DFT results

According to r²SCAN, Cu5Sn4 (space group #44) has a volume of the unit cell (18 atoms) of 316.6 Å³.
At the PBEsol level, cubic Laves phase ZrNi2 shows a unit cell volume of 325.3 Å³ and a number of formula units Z of 8.
At the r²SCAN level, V2Mo2O11 (space group #31) shows a volume of the conventional unit cell of 402.6 Å³ and a number of formula units Z of 2.
At the r²SCAN+rVV10 level, barium tritelluride (space group #113) shows a unit-cell volume (Z = 2) of 281.4 Å³.
At the r²SCAN+rVV10 level, SrMg5Si2 (space group #71) shows a unit cell volume of 365.6 Å³ and a number of atoms in the cell of 16.
According to r²SCAN, TaV2O4F2 (space group #136) has a unit cell volume (18 atoms) of 204.5 Å³ and a volume per atom of 11.36 Å³.
According to LDA, MnAuNiAl (space group #47) (remark: not the ground state) has a unit cell volume (Z = 1) of 51.56 Å³.
According to r²SCAN+rVV10, CsFeAlH6 (space group #149) has a unit cell volume (9 atoms) of 103.8 Å³.
At the r²SCAN+rVV10 level, Sn3As2 (space group #166) shows a cell volume V (hexagonal axes) of 378.3 Å³, a number of atoms in the cell of 15 and a volume per atom of 25.22 Å³.
At the RPBE level, carborundum (space group #156) shows a conventional cell volume (10 atoms) of 107.1 Å³.
According to PET-OMAD-S (machine-learned potential), LaLiGe (space group #186) has a unit cell volume of 134.5 Å³, a number of formula units Z of 2 and a volume per atom of 22.42 Å³.
According to vdW-DF3-opt2, molybdenum(VI) tetrachloride oxide (space group #79) has a unit cell volume of 271.0 Å³ and a number of formula units Z of 2.
At the PBEsol level, TaNbC2 (space group #164) shows a conventional cell volume of 87.55 Å³, a number of atoms in the cell of 8 and a volume per atom of 10.94 Å³.
At the r²SCAN+U level, NiGaO3 (space group Pna21) shows a unit cell volume of 394.0 Å³ and a number of atoms in the cell of 40.
According to r²SCAN, Ti6Al2P (space group #189) has a volume of the unit cell (Z = 1) of 145.8 Å³ and a volume per atom of 16.20 Å³.
At the rVV10 level, Hf2TiS6 (space group #12) shows a unit cell volume (18 atoms) of 391.3 Å³.